With r2SCAN meta-GGA, we obtain for Sc₅SiSe₄ in I4/m, No. 87 a superconducting temperature at other mu star (0.10) of 0.28 K and a superconducting temperature at other mu star (0.16) of 0.00 K.
Calculations on TiNb₃Ir₄ in P4/mmm, No. 123 with PBEsol+SOC yield a superconducting temperature at other mu star (0.10) of 7.2 K and a superconducting temperature at other mu star (0.16) of 4.7 K.
Calculations on La₂Mg₄NiCu in Amm2, No. 38 with r2SCAN meta-GGA yield a superconducting temperature at other mu star (0.10) of 0.13 K and a superconducting temperature at other mu star (0.16) of 0.00 K.
Calculations on Zr₂Al₄C₅ in R3̄m, No. 166 with r2SCAN meta-GGA yield a superconducting temperature at other mu star (0.10) of 0.10 K and a superconducting temperature at other mu star (0.16) of 0.00 K.
Calculations on La3V2N6 in I4/mmm with r2SCAN meta-GGA yield a superconducting temperature at other mu star (0.10) of 3.8 K and a superconducting temperature at other mu star (0.16) of 1.2 K.
With r2SCAN meta-GGA, we obtain for Hf₂AlN MAX phase in P6₃/mmc, No. 194 a superconducting temperature at other mu star (0.10) of 0.27 K and a superconducting temperature at other mu star (0.16) of 0.00 K.
With r2SCAN meta-GGA, we obtain for B2 RuGa in Pm3̄m, No. 221 a superconducting temperature at other mu star (0.10) of 2.0 K and a superconducting temperature at other mu star (0.16) of 0.58 K.
With r2SCAN meta-GGA, we obtain for BaIrIn₂ in Cmcm, No. 63 a superconducting temperature at other mu star (0.10) of 0.51 K and a superconducting temperature at other mu star (0.16) of 0.00 K.
With r2SCAN meta-GGA, we obtain for TiP-type ZrAs in P63/mmc a superconducting temperature at other mu star (0.10) of 0.00 K and a superconducting temperature at other mu star (0.16) of 0.00 K.
With r2SCAN meta-GGA, we obtain for YPtP in P6̄m2, No. 187 a superconducting temperature at other mu star (0.10) of 0.69 K and a superconducting temperature at other mu star (0.16) of 0.10 K.
With r2SCAN meta-GGA, we obtain for ScNiCu in Cmcm, No. 63 a superconducting temperature at other mu star (0.10) of 0.21 K and a superconducting temperature at other mu star (0.16) of 0.00 K.
With r2SCAN meta-GGA, we obtain for Ir in P6₃/mmc, No. 194 a superconducting temperature at other mu star (0.10) of 2.1 K and a superconducting temperature at other mu star (0.16) of 0.61 K.
Calculations on Sc₂In₂N in R3̄m, No. 166 with r2SCAN meta-GGA yield a superconducting temperature at other mu star (0.10) of 1.5 K and a superconducting temperature at other mu star (0.16) of 0.37 K.
With PBEsol+SOC, we obtain for MgPtZn₂ in I4/mmm, No. 139 a superconducting temperature at other mu star (0.10) of 0.00 K and a superconducting temperature at other mu star (0.16) of 0.00 K.
Calculations on Au3TiTe4 in P-43m with r2SCAN meta-GGA yield a superconducting temperature at other mu star (0.10) of 2.6 K and a superconducting temperature at other mu star (0.16) of 1.5 K.
With r2SCAN meta-GGA, we obtain for LaRuRhGa2 in I-4m2 a superconducting temperature at other mu star (0.10) of 0.15 K and a superconducting temperature at other mu star (0.16) of 0.00 K.